Computed values

In experiments on TaGe2 (P6222), the superconducting temperature is 1.93 K (C40, bulk specimen). isotropic Eliashberg theory in r2SCAN predicts that TaGe2 (P6222) has a superconducting critical temperature T$_c$ (isotropic Migdal–Eliashberg, r2SCAN) of 3.0 K.